Calculated properties

NiAl(110)/PtCoO2(11−20) (delafossite structure) stack by r²SCAN+rVV10 (remark: this method failed its lab check) → reversible work per unit area to separate the interface into two free surfaces 2.79 J/m², W_ad (capped at 2γ_metal) 2.79 J/m², wetting angle θ 67 deg
cubic Laves phase NdMg2(100)/cubic TiIr3(100) junction by r²SCAN+rVV10 → work per unit area to separate the interface into two free surfaces 3.95 J/m², shortest nearest-neighbor distance across the interface 2.63 Å, work function of NdMg2 minus that of TiIr3 -2.02 eV
Cmcm TiSi2(010) on Pnma ScAlO3(001) by r²SCAN+rVV10 (remark: this method failed a lab check: work of separation) → work per unit area to separate the interface into two free surfaces 1.78 J/m²
cubic HfN(100)/cubic TaC(100) junction by r²SCAN+rVV10 → work per unit area to separate the interface into two free surfaces 3.86 J/m², shortest nearest-neighbor distance across the interface 2.20 Å, work function of HfN minus that of TaC -1.44 eV
cubic V3Ge(111)/rhombohedral Ba2NF(0001) junction by r²SCAN+rVV10 (remark: this method failed a lab check: work of separation) → work per unit area to separate the interface into two free surfaces 1.32 J/m²
cubic KCl(100)/rhombohedral AlF3(01-12) junction by r²SCAN+rVV10 → work per unit area to separate the interface into two free surfaces 0.326 J/m², shortest nearest-neighbor distance across the interface 2.26 Å, dipole-induced potential shift at the interface -1.90 eV
hexagonal Ta4AlC3(0001)/orthorhombic LaYO3(001) junction by r²SCAN+rVV10 (remark: this method failed a lab check: work of separation) → work per unit area to separate the interface into two free surfaces 2.28 J/m²
orthorhombic GeAsSe(001)/orthorhombic ScAlN2(010) [wurtzite (10-10)] junction by r²SCAN+rVV10 → work per unit area to separate the interface into two free surfaces 0.88 J/m², shortest nearest-neighbor distance across the interface 1.92 Å, dipole-induced potential shift at the interface 1.83 eV
Ta(110)/MoO2(100) (tugarinovite structure) stack by r²SCAN+rVV10 (remark: this method failed its lab check) → reversible work per unit area to separate the interface into two free surfaces 3.10 J/m², W_ad (capped at 2γ_metal) 3.10 J/m², wetting angle θ 85 deg
tetragonal Ni3P(110)/cubic ZnS(110) junction by r²SCAN+rVV10 (remark: this method failed a lab check: work of separation) → work per unit area to separate the interface into two free surfaces 0.949 J/m²
B3 BeTe(110)/orthorhombic BaPdS2(010) junction by r²SCAN+rVV10 → work per unit area to separate the interface into two free surfaces 0.436 J/m², shortest nearest-neighbor distance across the interface 2.17 Å, dipole-induced potential shift at the interface 2.33 eV
Cmc21 Ag2GeS3(100) on Pnma GeS(100) by r²SCAN+rVV10 → work per unit area to separate the interface into two free surfaces 0.307 J/m², shortest nearest-neighbor distance across the interface 2.65 Å, dipole-induced potential shift at the interface 0.365 eV
Pm-3m CuAu3(111) on Pcca BiGaO3(010) by r²SCAN+rVV10 (remark: this method failed a lab check: work of separation) → work per unit area to separate the interface into two free surfaces 0.421 J/m²
rhombohedral Sb2Te3(0001)/tetragonal ZnP2(001) junction by r²SCAN+rVV10 → work per unit area to separate the interface into two free surfaces 0.361 J/m², shortest nearest-neighbor distance across the interface 2.82 Å, dipole-induced potential shift at the interface -0.200 eV
C2/m Nb6C5(021) on P4mm PbTiO3(100) by r²SCAN+rVV10 (remark: this method failed a lab check: work of separation) → work per unit area to separate the interface into two free surfaces 2.11 J/m²
tetragonal Tb2O2Te(103)/rhombohedral KErS2(10-14) junction by r²SCAN+rVV10 → work per unit area to separate the interface into two free surfaces 1.24 J/m², shortest nearest-neighbor distance across the interface 2.20 Å, dipole-induced potential shift at the interface 0.67 eV